Simulation summary

[GGA-PBEsol] Ga7N3P3As (Imm2): volume of the unit cell = 454.0 Å³, number of formula units Z = 2
[HSE] Zr4Co4ZnAg (C2/m) (remark: doubtful: the cells may be in different spin or electronic states, so their differences needn't come from the stated change): cell volume V = 317.1 Å³, number of formula units Z = 2
[r²SCAN] Na2BaSiSe4 (I-42m): unit cell volume = 423.5 Å³, number of atoms in the cell = 16
[PET-OMAD-S (machine-learned potential)] Bi2Te3 (R-3m): unit-cell volume (hexagonal axes) = 484.1 Å³, number of formula units Z = 3, volume per atom = 32.27 Å³
[r²SCAN] Na2BH4 (P3m1): volume of the unit cell (Z = 1) = 103.5 Å³, volume per atom = 14.79 Å³
[rigid-ion Morse (force field)] alpha-cristobalite silica (P41212): unit cell volume (Z = 4) = 159.4 Å³
[r²SCAN] Zr3Si4C7 (R3m): conventional cell volume (hexagonal axes) = 540.1 Å³, number of atoms in the cell = 42, volume per atom = 12.86 Å³
[r²SCAN] SrCdIn (C2/m): cell volume = 351.4 Å³, number of atoms in the cell = 12
[rev-vdW-DF2] Sc3TeS2 (P-3m1): conventional cell volume (12 atoms) = 266.7 Å³, volume per atom = 22.22 Å³
[SevenNet-l3i5 (machine-learned potential)] Hf4Al2CN (P-3m1): conventional cell volume = 131.7 Å³, number of atoms in the cell = 8, volume per atom = 16.47 Å³
[GGA-PBEsol] Rb2AgF5 (P4/mmm): unit-cell volume = 157.1 Å³, number of formula units Z = 1
[PBE+D3(BJ)] chalcopyrite AgAlSe2 (I-42d): unit-cell volume = 395.6 Å³, number of formula units Z = 4
[r²SCAN] La3AlO5 (P4/mmm): unit cell volume = 124.2 Å³, number of formula units Z = 1
[r²SCAN] K4PaNp3O12 (C2/m): cell volume = 638.4 Å³, number of formula units Z = 2
[GGA-PBEsol] HfMoN2 (P4/mmm): cell volume (Z = 1) = 42.45 Å³
[MACE-MPA-0 (machine-learned potential)] Fe4Ag5 (I4/mmm): cell volume (Z = 2) = 281.3 Å³
[GGA-PBEsol] alpha-tin: unit cell volume = 280.3 Å³, number of atoms in the cell = 8
[rev-vdW-DF2] ThNI (thorium nitride iodide) (P4/nmm): unit cell volume = 155.6 Å³, number of formula units Z = 2, volume per atom = 25.94 Å³
[MEAM (force field)] MnNi5Fe2 (I4/mmm): unit cell volume = 182.6 Å³, number of formula units Z = 2
[SevenNet-0 (machine-learned potential)] CaAlF6 (Fm-3m): volume of the conventional unit cell = 545.4 Å³, number of atoms in the cell = 32
[r²SCAN] half-Heusler titanium nickel tin: unit cell volume = 205.9 Å³, number of formula units Z = 4
[r²SCAN] TaNi5PdTe2 (C2/m): unit cell volume (36 atoms) = 565.2 Å³
[WC] SiGa (I-4m2): conventional cell volume (4 atoms) = 67.77 Å³, volume per atom = 16.94 Å³
[r²SCAN+rVV10] K2Na3(N3)5 (C2/m): unit cell volume = 614.8 Å³, number of formula units Z = 2
[SevenNet-l3i5 (machine-learned potential)] Ni4GeSn (P-6m2): unit cell volume = 77.33 Å³, number of formula units Z = 1
[SevenNet-l3i5 (machine-learned potential)] Ti3Sn2Sb2 (C2/m): conventional cell volume = 315.4 Å³, number of atoms in the cell = 14
[LDA+U] KLiMgTe2 (P3m1): unit cell volume (5 atoms) = 146.2 Å³
[GGA-PBEsol] Ba2TiNbS6 (P-3m1): cell volume V = 223.6 Å³, number of formula units Z = 1, volume per atom = 22.36 Å³
[MACE-MPA-0 (machine-learned potential)] Li2NiW2O8 (P-1): unit cell volume (Z = 1) = 143.6 Å³
[GGA-PBEsol] CuGa2AsTe2 (F222) (remark: doubtful: it relaxed to a cell whose proportions differ from the given one's by over 8%): conventional cell volume (24 atoms) = 612.7 Å³
[GGA-PBE] InGa2BSb4 (P3m1): volume of the unit cell = 231.1 Å³, number of formula units Z = 1, volume per atom = 28.88 Å³
[MACE-MPA-0+D3(BJ) (machine-learned potential)] Cs3BiO4 (Imm2): volume of the conventional unit cell (Z = 2) = 447.3 Å³, volume per atom = 27.96 Å³